Computed values

## trigonal ZnPtF$_6$ (P$\bar{3}$1c), at T = 600 K
r2SCAN results
frequency below which heat is carried (50%): 51 cm-1
frequency below which heat is carried (90%): 156 cm-1

## Ca2ScAlS5 (Cmc21), at 600 K
r2SCAN results
frequency below which heat is carried (50%): 82 cm-1
frequency below which heat is carried (90%): 265 cm-1

## HgZn3S4 (P-43m), at 300 K
r2SCAN results
frequency below which heat is carried (50%): 68 cm-1
frequency below which heat is carried (90%): 135 cm-1

## rhombohedral Zn$_2$FeRh$_3$O$_8$ (R$\bar{3}$m), at T = 300 K
r²SCAN+U results
frequency below which heat is carried (50%): 66 cm-1
frequency below which heat is carried (90%): 183 cm-1